Simulation summary

Task: estimate the HSE06 + SOC result for CuHg<sub>2</sub>GaS<sub>4</sub> in I-4, No. 82.
Answer: thermoelectric power of the undoped crystal at 600 K with density-of-states scattering -785 uV/K and thermoelectric power of the undoped crystal at 900 K with density-of-states scattering -507 uV/K